Q: What does r²SCAN+rVV10 give for Ba1 P3 (P2$_1$/c)?
A: The elastic tensor component C$_{44}$ is 40.2 GPa, the elastic tensor component C$_{55}$ is 21.5 GPa, the elastic tensor component C$_{66}$ is 21.8 GPa, the elastic tensor component C$_{15}$ is -1.2 GPa, the elastic tensor component C$_{25}$ is 2.6 GPa and the elastic tensor component C$_{35}$ is 0.7 GPa.

Task: estimate the r2SCAN result for tin(II) tetraborate (Pmn2$_1$).
Answer: O rms displacement from equilibrium along a, ⟨u_a²⟩^(1/2), at 298 K 0.062 angstrom, square root of the b-axis mean-square displacement of O at 298 K 0.066 angstrom and rms displacement of O along c at 298 K 0.063 angstrom